First-principles data

Ba2MgSn7 [P-4m2]
functional: DFT-r2SCAN
Drude plasma frequency: 3.59 eV
RMS Fermi velocity: 6.49 ×10⁵ m/s
bulk resistivity × electron mean free path: 26.7 ×10⁻¹⁶ Ω m²
lowest plasma frequency ωp: 2.23 eV
maximum plasma energy ħω_p: 4.10 eV
figure of merit ρλ along the optimal transport axis: 21.7 ×10⁻¹⁶ Ω m²

Pb3GeS2Se2 [Cmmm]
functional: rSCAN
onset energy of strong light absorption (abs. coeff. 10/μm): 1.479 eV
589 nm reflectivity: 51.16 %
RI at 589 nm: 5.405
extinction coefficient at 589 nm: 1.802
RI at 193 nm: 0.802
extinction coefficient at 193 nm: 1.611

MnPd5 [Cmmm], (010) face
functional: DFT-r2SCAN
work function Φ: 4.92 eV

Bi2CuO4 [P4/ncc]
functional: r2SCAN shifted to the HSE06 gap
refractive index for 589 nm light polarised normal to the c axis: 2.38
refractive index along the c axis at 589 nm: 2.29

θ-Al2O3, aluminum–oxygen divacancy (V_Al–V_O)
functional: DFT-r2SCAN
remark: v_Al(-3) may not be converged
complex binding energy (> 0 is attractive) for (V_Al-V_O)^1- from V_Al^3- + V_O^2+: 4.65 eV
complex binding energy (> 0 is attractive) for (V_Al-V_O)^2- from V_Al^3- + V_O^1+: 2.91 eV
complex binding energy (> 0 is attractive) for (V_Al-V_O)^3- from V_Al^3- + V_O^0: 0.29 eV

PuGa [Immm]
functional: DFT-r2SCAN
net magnetization: 1.44 T
DOS spin polarization at EF: 70 %

RhSi2 [I4/mcm]
functional: DFT-PBEsol
DOS within ~0.4 eV of EF: 0.317 states/eV per atom
maximum phonon frequency at Γ (simulation cell): 440.4 cm^-1

BaPd2Si2 [C2/c]
functional: DFT-r2SCAN
mean ε2 over 800–2500 nm (interband only, no Drude term): 26

MnFeCo3Ni3 [P4mm]
functional: MEAM (force field)
frequency of the lowest Γ-point optical mode (negative values denote imaginary frequencies): 140.7 cm^-1

AlSb [F-43m], interstitial H atom, under the most favorable growth conditions for the defect
functional: r2SCAN+rVV10 with HSE06 band edges
formation energy E_f of the defect with charge +1 for a Fermi level at the top of the valence band: 1.33 eV
formation energy E_f of the defect with charge 0 for a Fermi level at the top of the valence band: 2.40 eV
formation energy E_f of the defect with charge -1 for a Fermi level at the top of the valence band: 2.53 eV

PbCdNiF6 [P-31c]
functional: r2SCAN+U
mn* parallel to the (001) plane: 0.63 mₑ
electron mass parallel to the c-axis: 0.76 mₑ

O [P4_2/mnm]
functional: r2SCAN+rVV10
net magnetic moment μ: 0.00 μB per atom